{"formula": "orthorhombic Zr₄SiC", "sg": "Imma", "xc": "PET-OMAD-S (machine-learned potential)", "cell volume [Å³]": 470.0, "number of atoms in the cell": 24, "volume per atom [Å³]": 19.58}
{"formula": "orthorhombic BeGa₂Te₂", "sg": "Pnna", "xc": "r2SCAN+rVV10", "cell volume [Å³]": 517.6, "number of formula units Z": 4}
{"formula": "monoclinic SnSi₄C₅", "sg": "Cm", "xc": "PET-OMat-S (machine-learned potential)", "cell volume (20 atoms) [Å³]": 229.9}
{"formula": "monoclinic PbIr₂Se₃", "sg": "P2₁", "xc": "r2SCAN+rVV10", "cell volume (12 atoms) [Å³]": 233.9, "volume per atom [Å³]": 19.49}
{"formula": "monoclinic VSn₂S₆", "sg": "C2/m", "xc": "PBE+D3(BJ)", "cell volume [Å³]": 369.3, "number of atoms in the cell": 18}
{"formula": "orthorhombic Nb₅Pt", "sg": "Cmmm", "xc": "MACE-MPA-0 (machine-learned potential)", "cell volume (12 atoms) [Å³]": 212.4}
{"formula": "tetragonal Ba₂IrZnN", "sg": "P4/mmm", "xc": "N12", "cell volume (Z = 1) [Å³]": 123.9}
{"formula": "tetragonal CaMgAgGaSe₄", "sg": "I-4", "xc": "DFT-LDA", "cell volume (16 atoms) [Å³]": 424.3}